Calculated properties

Q: What does DFT-r2SCAN give for Pt2Hf7N6 (P-3m1)?
A: The magnetic moment is 0.00 μB per formula unit.

Task: estimate the DFT-r2SCAN result for CdCs2F12Zn3 (R-3m).
Answer: magnetic moment 2.00 μB/formula unit

Task: estimate the r2SCAN+rVV10 result for AgAs2KPd (Cmcm).
Answer: net moment per formula unit 0.00 μB

Q: What does r2SCAN+rVV10 give for HgGa4Sb4Te (Cm)?
A: The magnetic moment per formula unit is 0.00 μB.

Q: What does r2SCAN+rVV10 give for As2Ge9Te9 (R3m)?
A: The net moment per formula unit is 0.00 μB.

Q: What does DFT-r2SCAN give for NaPt4Si3 (P4/mmm)?
A: The magnetic moment is 0.00 μB per formula unit.

Task: estimate the DFT-HSE06 result for As4MgSi2Zn (I-4).
Answer: magnetic moment per formula unit 0.00 μB

Q: What does BLYP give for HfO8Ti2V (P422) (remark: another spin order may be lower)?
A: The magnetic moment is 1.00 μB/formula unit.

Q: What does DFT-HSE06 give for Fe3Ga5O12 (P-3m1)?
A: The total spin moment per formula unit is 0.00 μB.

Task: estimate the DFT-r2SCAN result for CdGeO3 (P41).
Answer: total spin moment 0.00 μB/formula unit

Task: estimate the optB88-vdW result for FePbRh4SnZn (I-4m2) (remark: another spin order may be lower).
Answer: net moment 3.86 μB/formula unit

Task: estimate the DFT-r2SCAN result for AcMg2Si2 (P4/mmm).
Answer: total magnetic moment per formula unit 0.00 μB

Task: estimate the DFT-PBEsol result for CoFe5Ga2 (Pbam).
Answer: magnetic moment 13.02 μB per formula unit

Q: What does DFT-r2SCAN give for Na2O7P2Zn (P42/mnm)?
A: The magnetic moment is 0.00 μB/formula unit.

Q: What does DFT-PBEsol give for N2NaO2Zr3 (R-3m)?
A: The magnetic moment per formula unit is 0.00 μB.

Task: estimate the DFT-PBE result for V3B4As2 (P-3m1).
Answer: net magnetic moment 0.00 μB per formula unit

Task: estimate the DFT-r2SCAN result for CoRh (R-3m) (remark: another spin order may be lower).
Answer: magnetic moment 2.77 μB per formula unit

Q: What does DFT-r2SCAN give for La3Si4Th3 (Amm2)?
A: The total magnetization per formula unit is 0.00 Bohr magnetons.

Task: estimate the DFT-r2SCAN result for O9P3Sc (R3).
Answer: net magnetic moment 0.00 μB/formula unit

Task: estimate the DFT-r2SCAN result for Fe2GaMgRu4 (P4/mmm) (remark: another spin order may be lower).
Answer: magnetic moment 5.71 μB/formula unit

Q: What does DFT-r2SCAN give for Cu2SiSr (P63/mmc)?
A: The total spin moment is 0.00 μB per formula unit.

Task: estimate the DFT-r2SCAN result for O6SeSr2Zn (P1).
Answer: total magnetization per formula unit 0.00 Bohr magnetons

Task: estimate the r2SCAN+rVV10 result for BeTeZr (P-3m1).
Answer: net moment per formula unit 0.00 μB

Task: estimate the r2SCAN+U+rVV10 result for Cl8CuMn3 (C2/m).
Answer: magnetic moment per formula unit 0.00 μB

Task: estimate the r2SCAN+U result for LiMo4O22P4 (P-1).
Answer: magnetic moment 0.00 μB per formula unit

Q: What does DFT-r2SCAN give for La2Cu3Hg6Cd8 (R-3m)?
A: The total spin moment is 0.00 μB per formula unit.

Q: What does r2SCAN+U give for Cu3O12Ta2Ti2 (C2/m)?
A: The total magnetic moment per formula unit is 0.00 μB.

Q: What does DFT-r2SCAN give for F4O5Ta3 (P21)?
A: The total magnetic moment is 0.00 μB per formula unit.

Q: What does DFT-r2SCAN give for Ge4Mn3Rh (R3)?
A: The net magnetic moment is 8.43 μB/formula unit.

Task: estimate the DFT-PBEsol result for CoPdSc2 (P4/mmm) (remark: other calculations of this phase find no net moment).
Answer: magnetic moment 0.52 μB/formula unit

Q: What does DFT-r2SCAN give for Ba3IrO9Rh2 (R-3m)?
A: The total magnetization per formula unit is 1.00 Bohr magnetons.

Task: estimate the DFT-r2SCAN result for LaO2Rb (R-3m).
Answer: total magnetic moment 0.00 μB/formula unit